C54 titanium digermanide by r2SCAN -> interband part of Im ε(ω) at a photon energy of 0.5 eV 34, interband part of Im ε(ω) at a photon energy of 0.75 eV 44, interband part of Im ε(ω) at a photon energy of 1 eV 29, interband part of Im ε(ω) at a photon energy of 1.25 eV 28, interband part of Im ε(ω) at a photon energy of 1.5 eV 27, interband part of Im ε(ω) at a photon energy of 2 eV 21
monoclinic bismuth dioxide (BiO$_2$) (C2/c), uniaxial strain ε = -0.8% along [100] by r2SCAN -> E(ε) − E(0) 0.464 meV/atom, uniaxial stress (tension positive) -1.281 GPa
orthorhombic sodium copper zirconium telluride (NaCuZrTe$_3$) (Pnma) by r²SCAN+rVV10 -> formation energy -0.87 eV/atom
tetragonal Rh$_2$CoGa intermetallic (P4/mmm) by r²SCAN + SOC -> net spin magnetization 0.68 T
LaMg5Rh6 (Cmmm) by r2SCAN -> partial DOS of La 5d states at E$_F$ per eV and La atom 0.22, partial DOS of La 4f states at E$_F$ per eV and La atom 0.031, partial DOS of Rh 4d states at E$_F$ per eV and Rh atom 0.59
monoclinic ordered Zr$_{0.75}$Ti$_{0.25}$SnO$_3$ (Pm) by HSE06 -> computed energy gap including spin-orbit interaction 3.46 eV, mass density 5.81 g/cm³, E$_{compound}$ − E$_{competing}$ phases 148 meV/atom
trigonal ordered Ge$_{0.4}$Sn$_{0.6}$S$_{1.2}$Se$_{0.8}$ (P3m1) by PET-OMat-S+D3(BJ) (machine-learned potential) -> formation energy -0.36 eV/atom
monoclinic La$_2$Ir$_2$Cu intermetallic (C2/c) by r2SCAN -> interband part of Im ε(ω) at a photon energy of 3 eV 17, interband part of Im ε(ω) at a photon energy of 5 eV 9.2
orthorhombic Nd$_2$Ni$_2$Al intermetallic (Immm) by r2SCAN -> volume-normalized absorption cross section of a small nanosphere in water (400–700 nm) 16 μm²/μm³, volume-normalized absorption cross section of a small nanosphere in water (700–1350 nm) 4.8 μm²/μm³
Sc4PI5 (C2/m) by r²SCAN+rVV10 -> unscreened free-electron (Drude) plasma energy 1.87 eV, minimum principal-axis bare plasma energy ħω_p,min 0.48 eV, lowest plasmon energy ħω_pl 9.43 eV, solar-weighted absorptance of an optically thick sample 69 %, visible light transmittance of a 10 nm film 66 %, spectral width of the indefinite-permittivity range 0.71 eV
orthorhombic HgBeTe₂ (Pna2₁, #33), T = 300 K by r²SCAN+rVV10 -> lattice thermal conductivity along the a axis within a single 100 nm grain 0.64 W/mK, phonon thermal conductivity in the b direction inside one 100 nm grain 0.82 W/mK, intragrain lattice thermal conductivity along c for a grain size of 100 nm 0.80 W/mK
tetragonal aluminum thiophosphate (AlPS$_4$) (P-42c), point defect Cl$_{S}$ by HSE06 -> donor level (+1/0) above E$_v$ 1.20 eV, donor level (+1/0) below E$_c$ 2.52 eV, acceptor level (0/-1) above E$_v$ 1.96 eV, acceptor level (0/-1) below E$_c$ 1.77 eV
tetragonal MgAl$_2$Se$_2$S$_2$ (P-4), 2/2 superlattice by PBEsol -> cell volume per atom 23.3 A^3/atom
orthorhombic gallium oxide (Ga$_2$O$_3$) (Pbcn) by r2SCAN -> mean Bader effective charge Q$_B$ of Ga 1.99 e, mean Bader effective charge Q$_B$ of O -1.33 e
cubic tantalum (Ta) (Fd-3m) by HSE06 -> computed band-gap energy 0.00 eV [lab value: Ta (phase not stated): band gap = 0 eV (a metal, no gap)]
cubic La$_6$NiSn$_2$ intermetallic (Fm-3m) by r2SCAN -> wavelength of the dip in R(λ) 520 nm, R at the reflectance dip 44 %